DFT results

Q: What does DFT (r2SCAN) give for GaZnCa (P63/mmc)?
A: The energy above hull (E_hull) is 18 meV atom⁻¹, the cohesive energy per atom is 2.60 eV/atom, the electronic density of states at the Fermi level N(EF) is 0.41 per eV per atom, the unenhanced Sommerfeld coefficient γ is 2.88 mJ/(mol K²) and the theoretical density is 4.59 g cm⁻³.

Task: estimate the PBEsol+DMFT result for MoTiSi2C4 (P3m1) (external pressure of 4 GPa).
Answer: γel 3.672 mJ/(mol K²)

Task: estimate the DFT (r2SCAN) result for rubidium hexafluoroantimonate (RbSbF6) (R-3).
Answer: vibrational entropy at 50 K 40.8 J/(mol K), vibrational entropy at 100 K 95.2 J/(mol K), vibrational entropy at 200 K 179.2 J/(mol K), vibrational entropy at 298 K 241.6 J/(mol K), vibrational entropy at 600 K 366.4 J/(mol K) and vibrational entropy at 1000 K 464.8 J/(mol K)

Task: estimate the r2SCAN+rVV10 result for Cu2MgSiTe4 (I-42m).
Answer: isochoric heat capacity CV at T = 50 K 76.8 J/(mol K), isochoric heat capacity CV at T = 100 K 133.6 J/(mol K), isochoric heat capacity CV at T = 200 K 176.0 J/(mol K), isochoric heat capacity CV at T = 298 K 188.0 J/(mol K), isochoric heat capacity CV at T = 600 K 196.8 J/(mol K) and isochoric heat capacity CV at T = 1000 K 198.4 J/(mol K)

Q: What does DFT (r2SCAN) give for Ni5Te4 (I4/m)?
A: The energy above hull (E_hull) is 57 meV atom⁻¹, the cohesive energy per atom is 3.71 eV/atom, the electronic density of states at the Fermi level N(EF) is 0.71 per eV per atom, the unenhanced Sommerfeld coefficient γ is 15.12 mJ/(mol K²), the theoretical density is 8.15 g cm⁻³ and the ΔHf (incl. SOC) is -0.112 eV/atom.

Task: estimate the r2SCAN+rVV10 result for Bi2Sn4Se7 (C2/m).
Answer: energy above hull (E_hull) 58 meV atom⁻¹, cohesive energy per atom 3.32 eV/atom, electronic density of states at the Fermi level N(EF) 0.06 per eV per atom, unenhanced Sommerfeld coefficient γ 1.8 mJ/(mol K²), theoretical density 6.49 g cm⁻³ and ΔHf (incl. SOC) -0.370 eV/atom
When Bi2Sn4Se7 (cubic, Fm-3m) is measured, the density is 6.254 g/cm³ (298 K).

Task: estimate the DFT (r2SCAN) result for holmium oxysulfide (Ho2O2S) (P-3m1).
Answer: isochoric heat capacity CV at T = 50 K 20.5 J/(mol K), isochoric heat capacity CV at T = 100 K 51.5 J/(mol K), isochoric heat capacity CV at T = 200 K 88.5 J/(mol K), isochoric heat capacity CV at T = 298 K 105.0 J/(mol K), isochoric heat capacity CV at T = 600 K 119.0 J/(mol K) and isochoric heat capacity CV at T = 1000 K 122.5 J/(mol K)

Task: estimate the PBEsol+DMFT result for L12 Rh3Ta(111) (d_slab = 6.7 Å).
Answer: γel 11.732 mJ/(mol K²)

Task: estimate the DFT (r2SCAN) result for Rh2HfMg (Fm-3m).
Answer: vibrational entropy at 50 K 9.2 J/(mol K), vibrational entropy at 100 K 38.0 J/(mol K), vibrational entropy at 200 K 89.2 J/(mol K), vibrational entropy at 298 K 125.2 J/(mol K), vibrational entropy at 600 K 192.0 J/(mol K) and vibrational entropy at 1000 K 242.4 J/(mol K)

Task: estimate the DFT (r2SCAN) result for orthorhombic nickel monogermanide (NiGe) (temperature: 1120, phases: both).
Answer: crystal-to-liquid enthalpy change ΔH at 1120 K by ab initio MD 41.8 kJ/mol, AIMD relative volume change from crystal to melt at 1120 K 5.6 %, liquid density at 1120 K from ab initio molecular dynamics 7.34 g cm⁻³, average atomic diffusion coefficient in the melt at 1120 K from ab initio molecular dynamics 1.2 10⁻⁵ cm²/s, AIMD DOS at EF of the melt at 1120 K 0.50 per eV and atom and crystal volume V at T = 1120 K from ab initio MD 14.07 Å³/atom

Q: What does r2SCAN+rVV10 give for Y4N3 (R-3m)?
A: The energy above hull (E_hull) is 20 meV atom⁻¹, the cohesive energy per atom is 6.26 eV/atom, the electronic density of states at the Fermi level N(EF) is 0.22 per eV per atom, the unenhanced Sommerfeld coefficient γ is 3.64 mJ/(mol K²) and the theoretical density is 5.48 g cm⁻³.

Q: What does r2SCAN+rVV10 give for Si5H8Cl4 (I-4)?
A: The vibrational entropy at 50 K is 46 J/(mol K), the vibrational entropy at 100 K is 119 J/(mol K), the vibrational entropy at 200 K is 233 J/(mol K), the vibrational entropy at 298 K is 323 J/(mol K), the vibrational entropy at 600 K is 529 J/(mol K) and the vibrational entropy at 1000 K is 707 J/(mol K).

Q: What does DFT (r2SCAN) give for Gd6C2O3N (C2/m)?
A: The energy above hull (E_hull) is 0.0 meV atom⁻¹, the cohesive energy per atom is 6.45 eV/atom, the electronic density of states at the Fermi level N(EF) is 0.11 per eV per atom, the unenhanced Sommerfeld coefficient γ is 3.2 mJ/(mol K²) and the theoretical density is 9.12 g cm⁻³.

Q: What does r2SCAN+rVV10 give for spinel Y2CdSe4 (Fd-3m)?
A: The vibrational entropy at 50 K is 39.2 J/(mol K), the vibrational entropy at 100 K is 107.8 J/(mol K), the vibrational entropy at 200 K is 209.3 J/(mol K), the vibrational entropy at 298 K is 275.1 J/(mol K), the vibrational entropy at 600 K is 394.1 J/(mol K) and the vibrational entropy at 1000 K is 483.0 J/(mol K).

Task: estimate the DFT (r2SCAN) result for ZnRu2W (P4/mmm).
Answer: energy above hull (E_hull) 57 meV atom⁻¹, cohesive energy per atom 5.63 eV/atom, electronic density of states at the Fermi level N(EF) 0.47 per eV per atom, unenhanced Sommerfeld coefficient γ 4.44 mJ/(mol K²), theoretical density 13.27 g cm⁻³ and ΔHf (incl. SOC) -0.113 eV/atom

Q: What does DFT (r2SCAN) give for Zn9Mg2Ca3 (Immm)?
A: The energy above hull (E_hull) is 6 meV atom⁻¹, the cohesive energy per atom is 1.90 eV/atom, the electronic density of states at the Fermi level N(EF) is 0.35 per eV per atom, the unenhanced Sommerfeld coefficient γ is 11.8 mJ/(mol K²) and the theoretical density is 4.68 g cm⁻³.

Q: What does PBEsol+DMFT give for WCo2Si6 (C222)?
A: The γel is 17.478 mJ/(mol K²).

Task: estimate the DFT (r2SCAN) result for AuRuY2 (P4/mmm).
Answer: energy above hull (E_hull) 67 meV atom⁻¹, cohesive energy per atom 5.09 eV/atom, electronic density of states at the Fermi level N(EF) 0.51 per eV per atom, unenhanced Sommerfeld coefficient γ 4.76 mJ/(mol K²), theoretical density 9.31 g cm⁻³ and ΔHf (incl. SOC) -0.618 eV/atom

Task: estimate the r2SCAN+U result for RuNiLaSrO6 (Pc).
Answer: isochoric heat capacity CV at T = 50 K 34 J/(mol K), isochoric heat capacity CV at T = 100 K 90 J/(mol K), isochoric heat capacity CV at T = 200 K 165 J/(mol K), isochoric heat capacity CV at T = 298 K 201 J/(mol K), isochoric heat capacity CV at T = 600 K 235 J/(mol K) and isochoric heat capacity CV at T = 1000 K 244 J/(mol K)

Q: What does DFT (r2SCAN) give for Fe3WSc2 (P63/mmc)?
A: The energy above hull (E_hull) is 102 meV atom⁻¹, the cohesive energy per atom is 5.02 eV/atom, the electronic density of states at the Fermi level N(EF) is 0.86 per eV per atom, the unenhanced Sommerfeld coefficient γ is 12.18 mJ/(mol K²), the theoretical density is 7.97 g cm⁻³ and the ΔHf (incl. SOC) is -0.020 eV/atom.

Task: estimate the DFT (r2SCAN) result for Cr2NiAg2Se6 (C2/m).
Answer: energy above hull (E_hull) 47 meV atom⁻¹, cohesive energy per atom 3.42 eV/atom, electronic density of states at the Fermi level N(EF) 0.14 per eV per atom, unenhanced Sommerfeld coefficient γ 3.5 mJ/(mol K²) and theoretical density 6.27 g cm⁻³

Q: What does r2SCAN+rVV10 give for a-S-Sb-Ge (33 at.% Sb and 17 at.% Ge, balance S) (remark: a learned potential made the glass)?
A: The vibrational entropy (300 K) is 4.39 k_B per atom and the ZPE is 33.0 meV atom⁻¹.

Q: What does PET-MAD, harmonic, on a structure that the potential relaxed and DFT didn't give for Ba2Y2S5 (P21/m)?
A: The first phononic band gap edge ratio from a machine-learned interatomic potential (upper/lower, 1 when there is no gap) is 1, the zero-point vibrational energy (ZPVE) from a machine-learning interatomic potential is 31.0 meV atom⁻¹ and the harmonic lattice entropy at 298 K from ML force field phonons is 312.3 J/(mol K).

Task: estimate the DFT (r2SCAN) result for Ga2ZnMo (I4/mmm).
Answer: energy above hull (E_hull) 2 meV atom⁻¹, cohesive energy per atom 3.35 eV/atom, electronic density of states at the Fermi level N(EF) 0.09 per eV per atom, unenhanced Sommerfeld coefficient γ 0.84 mJ/(mol K²) and theoretical density 8.57 g cm⁻³

Task: estimate the DFT (r2SCAN) result for NiAu5In4 (C2/m).
Answer: energy above hull (E_hull) 24 meV atom⁻¹, cohesive energy per atom 3.34 eV/atom, electronic density of states at the Fermi level N(EF) 0.38 per eV per atom, unenhanced Sommerfeld coefficient γ 9.0 mJ/(mol K²), theoretical density 12.22 g cm⁻³ and ΔHf (incl. SOC) -0.206 eV/atom

Q: What does r2SCAN+rVV10 give for WOCl4 (I4)?
A: The vibrational entropy at 50 K is 28.8 J/(mol K), the vibrational entropy at 100 K is 70.8 J/(mol K), the vibrational entropy at 200 K is 138.6 J/(mol K), the vibrational entropy at 298 K is 187.8 J/(mol K), the vibrational entropy at 600 K is 283.8 J/(mol K) and the vibrational entropy at 1000 K is 358.2 J/(mol K).
Experimentally, it has a standard entropy of 173 J/(mol K) (298 K).

Q: What does DFT (r2SCAN) give for aluminum orthovanadate (AlVO4) (P-1)?
A: The isochoric heat capacity CV at T = 50 K is 9.0 J/(mol K), the isochoric heat capacity CV at T = 100 K is 33.6 J/(mol K), the isochoric heat capacity CV at T = 200 K is 76.2 J/(mol K), the isochoric heat capacity CV at T = 298 K is 101.4 J/(mol K), the isochoric heat capacity CV at T = 600 K is 132.6 J/(mol K) and the isochoric heat capacity CV at T = 1000 K is 142.8 J/(mol K).

Q: What does r2SCAN+rVV10 give for SrGe2P2 (R-3m)?
A: The isochoric heat capacity CV at T = 50 K is 35.0 J/(mol K), the isochoric heat capacity CV at T = 100 K is 75.5 J/(mol K), the isochoric heat capacity CV at T = 200 K is 107.5 J/(mol K), the isochoric heat capacity CV at T = 298 K is 116.0 J/(mol K), the isochoric heat capacity CV at T = 600 K is 122.5 J/(mol K) and the isochoric heat capacity CV at T = 1000 K is 124.0 J/(mol K).

Q: What does DFT (r2SCAN) give for doubly substituted Ag3Sn (Ag → Pt at 5 of 18 Ag sites, Sn → Ga at 1 of 6 Sn sites) (remark: it fails the test of stability)?
A: The volume change vs. the unreacted elements is -6.02 %, the formation energy is -0.158 eV/atom and the energy relative to competing phases is 0.13 eV/atom.

Q: What does DFT (r2SCAN) give for Zn3Cu4Mg2 (C2/m)?
A: The energy above hull (E_hull) is 102 meV atom⁻¹, the cohesive energy per atom is 2.67 eV/atom, the electronic density of states at the Fermi level N(EF) is 0.25 per eV per atom, the unenhanced Sommerfeld coefficient γ is 5.31 mJ/(mol K²) and the theoretical density is 6.69 g cm⁻³.

Q: What does DFT (r2SCAN) give for MgZrRhIr (F-43m)?
A: The energy above hull (E_hull) is 0.0 meV atom⁻¹, the cohesive energy per atom is 5.85 eV/atom, the electronic density of states at the Fermi level N(EF) is 0.17 per eV per atom, the unenhanced Sommerfeld coefficient γ is 1.56 mJ/(mol K²), the theoretical density is 10.52 g cm⁻³ and the ΔHf (incl. SOC) is -0.843 eV/atom.

Task: estimate the DFT (r2SCAN) result for TcLaSiN (P4/nmm).
Answer: energy above hull (E_hull) 0.0 meV atom⁻¹, cohesive energy per atom 5.98 eV/atom, electronic density of states at the Fermi level N(EF) 0.38 per eV per atom, unenhanced Sommerfeld coefficient γ 3.64 mJ/(mol K²) and theoretical density 6.92 g cm⁻³